Within r2SCAN, a neutral H interstitial (H_i) in tetragonal CoFeTa4 (space group I422) (supercell size: 24 atoms) is found to have a largest shift of a host atom of 0.069 Å.
YMnCuSb2 (space group I-4m2) was studied in vdW-DF (remark: not the ground state), where its net moment equals 0.68 μB/atom.
rhombohedral zinc silicon diarsenide (space group R3m) (external pressure of 4.5 GPa) was studied in r2SCAN, where its lowest optical phonon at the zone centre (negative if imaginary) equals 62.48 cm⁻¹.
Ni3RhPt4 (space group I4/mmm) was studied in r2SCAN, where its states at the Fermi level equals 1.16 per eV per atom.
Within r2SCAN+rVV10, the TiO2(100) [P42/mnm]/MgTe2O5(010) interface, coincidence cell 2 is found to have a work of separation of 0.448 J/m², a shortest distance across of 1.99 Å and an interface dipole of 0.572 eV.
Within r2SCAN+rVV10, the PbBr2(100)/BaMg2Bi2(10-11) interface is found to have a work of separation of 0.54 J/m², a shortest distance across of 2.54 Å and an interface dipole of 1.20 eV.
A H interstitial (H_i) in monoclinic Li6HoB3O9 (space group P21/c) was studied in r2SCAN with HSE06 band edges (remark: 4f levels left out), where its transition level above valence band (+1/-1) equals 3.59 eV and its transition level below conduction band (+1/-1) equals 3.00 eV.
A native O interstitial (O_i) in rhombohedral Sc6TeO12 (space group R-3) was studied in r2SCAN with HSE06 band edges, where its transition level above valence band (+2/+1) equals 0.43 eV, its transition level below conduction band (+2/+1) equals 4.98 eV, its transition level above valence band (+1/0) equals 1.29 eV, its transition level below conduction band (+1/0) equals 4.12 eV, its transition level above valence band (0/-2) equals 2.51 eV and its transition level below conduction band (0/-2) equals 2.89 eV.
Within r2SCAN with HSE06 band edges, an Al substitutional on Si (Al_Si) in forsterite (dimagnesium silicate) (space group Pnma) (defect formation energy minimized over growth conditions) (remark: further charges may be stable) is found to have a formation energy with Fermi level at valence band top (charge 0) of 1.63 eV and a formation energy with Fermi level at valence band top (charge -1) of 3.72 eV.
rhombohedral Ta5TiGe3 (space group R3) was studied in r2SCAN, where its lattice constant a equals 5.731 Å, its lattice constant c equals 17.02 Å, its density equals 12.04 g/cm³, its mean distance to the nearest neighbour equals 2.610 Å, its shortest distance from Ti to its first shell of neighbours equals 2.594 Å and its longest distance from Ti to its first shell of neighbours equals 2.846 Å.
Within r2SCAN, orthorhombic In3Co2Ba (space group Cmcm) is found to have a states at the Fermi level per eV per atom of its element (Ba 5d) of 0.53, a states at the Fermi level per eV per atom of its element (Co 3d) of 0.76, a states at the Fermi level per eV per atom of its element (In 5s) of 0.031 and a states at the Fermi level per eV per atom of its element (In 5p) of 0.36.
orthorhombic MoSmO3 (space group Pnma) was studied in r2SCAN, where its volume equals 12.6 Å³/atom.
Within PBEsol, cubic BiCdBaNa (space group F-43m) is found to have a lowest optical phonon at the zone centre (negative if imaginary) of 53.18 cm⁻¹.
Within r2SCAN, pseudocubic Si3P4 (space group P-43m) is found to have a computed band gap of 0.61 eV.
Within r2SCAN with HSE06 band edges, Pd vacancy in Na2PdO2 (space group Immm) (remark: further charges may be stable) is found to have a transition level above valence band (0/-1) of 0.96 eV, a transition level below conduction band (0/-1) of 2.15 eV, a transition level above valence band (-1/-2) of 2.12 eV and a transition level below conduction band (-1/-2) of 0.99 eV.
tetragonal MnZr2Ge2 (space group P4/mbm) was studied in r2SCAN, where its field gradient Vzz (Zr) equals -2.24 ×10²¹ V/m², its field gradient's asymmetry (Zr) equals 0.78, its quadrupole coupling size (Zr) equals 9.54 MHz, its highest NQR line (Zr) equals 2.62 MHz, its field gradient Vzz (Mn) equals -1.13 ×10²¹ V/m² and its field gradient's asymmetry (Mn) equals 0.00.
Within r2SCAN, tetragonal Zn2PdLa3 (space group P4/mmm) is found to have a quadrupole coupling size (Zn) of 2.46 MHz and a highest NQR line (Zn) of 0.738 MHz.
tetragonal ScBa2O3F (space group P4/nmm) (uniaxial strain ε = -2.4% along [001]) was studied in r2SCAN (remark: without LO-TO splitting), where its top optical phonon equals 613 cm-1.
hexagonal AlHf4C2N(10-12) surface (space group P63mc) was studied in r2SCAN, where its surface energy equals 2.24 J/m2.
Within r2SCANh, orthorhombic Mg15GeSe8S8 (space group Fmm2) is found to have a volume of 24.6 Å³/atom.
Within r2SCAN+rVV10, the AlB2(10-11)/BaPbO3(001) interface is found to have a shortest distance across of 1.49 Å and an interface dipole of -0.59 eV.
Holes in the valence band of rhombohedral strontium orthovanadate (space group R-3m) was studied in r2SCAN + spin-orbit coupling, where its Seebeck coefficient at 300 K (doping 1e+18 per cm³) equals 770 μV/K, its Seebeck coefficient at 300 K (doping 1e+19 per cm³) equals 572 μV/K, its Seebeck coefficient at 300 K (doping 1e+20 per cm³) equals 374 μV/K and its Seebeck coefficient at 300 K (doping 1e+21 per cm³) equals 181 μV/K.
monoclinic WTa2GeSi5 (space group C2) was studied in rVV10, where its density of states within about 0.2 eV of the Fermi level equals 0.245 states/eV per atom.
alpha-PbO2 (space group Pbcn) was studied in r2SCAN, where its sunlight absorbed by an opaque piece equals 78 %, its daylight through a 10 nm film equals 70 %, its width of hyperbolic range equals 0.00 eV and its mean interband ε2 from 800 to 2500 nm equals 2.4.